Simulation summary

Compound	Symmetry	Case	Method	Remark	Result
Sr2NiIrIn4	Amm2	-	r2SCAN meta-GGA	-	V/N 24 Å^3/atom
triclinic Ag4Hg3Sn2Se9	P1	-	G0W0 from r2SCAN, before the exciton	-	one-shot GW bandgap before subtracting the exciton binding energy 1.02 eV
monoclinic SrPt2InSn	P21/m	-	r2SCAN meta-GGA	-	reflectance (λ = 450 nm) 49 %; reflectance (λ = 550 nm) 64 %; reflectance (λ = 633 nm) 67 %; reflectance (λ = 650 nm) 67 %
monoclinic Sb2OSeS	C2/m	-	r2SCAN+rVV10	-	formation enthalpy -0.7 eV per atom
monoclinic Ba2ErNpS6	P21/c	-	r2SCAN+rVV10	-	formation enthalpy -2.2 eV per atom
rhombohedral Sr3LaRhO6	R-3c	calculated at 300 K	r2SCAN meta-GGA	-	cubic force at classical thermal amplitudes (% of harmonic) 15; % of heat-carrying phonon scattering from 4ph processes 5; 100 × κ_C/(κ_P + κ_C) 12
monoclinic InSb2S4Cl	C2/m	sulfur antisite on the chlorine site	HSE06 hybrid DFT	further charges may be stable	trap level E_t − E_v (1+/1−) 0.12 eV; trap depth E_c − E_t (1+/1−) 2.08 eV
MnNi5Pt2	Pbam	-	r2SCAN meta-GGA	-	electric field gradient (EFG) V_zz at manganese nuclei 2.17 ×10²¹ V/m²; asymmetry parameter of the electric field gradient at Mn 0.27; magnitude of C_Q(Mn) 17.3 MHz; highest zero-field quadrupole resonance frequency of the Mn nuclei 5.11 MHz
hexagonal Sm3FeGaS7	P63	-	r2SCAN meta-GGA	-	11 component of the elastic stiffness tensor in Voigt notation 105 GPa; 12 component of the elastic stiffness tensor in Voigt notation 42.7 GPa; 13 component of the elastic stiffness tensor in Voigt notation 48.3 GPa; 33 component of the elastic stiffness tensor in Voigt notation 93.5 GPa; 44 component of the elastic stiffness tensor in Voigt notation 35.5 GPa
monoclinic Zr2Te3	P21/m	-	r2SCAN+rVV10	-	L* 66; CIELAB red-green coordinate a* -1; CIELAB b* -3; CIELAB chroma C* 3
tetragonal K3Hg2Cl7	I4/mmm	-	r2SCAN+rVV10	-	⟨V_Bader⟩(K) 23.7 Å3; ⟨V_Bader⟩(Hg) 18.7 Å3; ⟨V_Bader⟩(Cl) 33.4 Å3
tetragonal NaLi2Cl3	I4/mmm	-	r2SCAN meta-GGA	-	electric field gradient (EFG) V_zz at sodium nuclei 0.28 ×10²¹ V/m²; asymmetry parameter of the electric field gradient at Na 0.00; magnitude of C_Q(Na) 0.713 MHz; highest zero-field quadrupole resonance frequency of the Na nuclei 0.357 MHz; electric field gradient (EFG) V_zz at lithium nuclei -0.03 ×10²¹ V/m²; asymmetry parameter of the electric field gradient at Li 0.00
monoclinic NbSeCl3	P2/c	-	r2SCAN+rVV10	-	electron effective mass at 2° from the normal to the ab plane 0.95 m_e; electron effective mass at 2° from the a axis 3.4 m_e; effective mass of electrons along the crystallographic b axis 5.1 m_e
hexagonal BaIn2P2	P63/mmc	(0001) facet, top layer In, then P	r2SCAN+rVV10	-	energy separation of unfilled surface states below the conduction-band bottom 0.47 eV; mean tensile surface stress (τ_11 + τ_22)/2 -0.7 N/m
orthorhombic Cs2Te3	Cmc21	-	r2SCAN + spin-orbit coupling	The undoped crystal's own electrons and holes change the coefficient by 10 μV/K or more up to 10¹⁸ per cm³ at 600 K and up to 10¹⁹ at 900 K, and the second set's often at heavier doping and lower temperature too. Those values, of which some even have their sign reversed, hang on the gap, and on giving electrons and holes the same relaxation time. r2SCAN usually makes a gap too narrow. HSE06 gives these bands a gap of 1.08 eV	S_undoped(600 K) with DOS scattering -629 μV K⁻¹; S_undoped(900 K) with DOS scattering -429 μV K⁻¹
rhombohedral GdScO3	R-3	-	r2SCAN meta-GGA	-	magnetic moment per atom 0.0 μB per atom